{"compound": "Ru2Al3", "space_group": "I4/mmm, No. 139", "system": "+3.38% shear, axes [100] and [001]", "method": "HSE06", "theoretical bandgap [eV]": 0.00}
{"compound": "ScIn2AlN4", "space_group": "Cmmm", "system": "-3% uniaxial strain along [001], other dimensions held", "method": "HSE06", "theoretical bandgap [eV]": 2.33}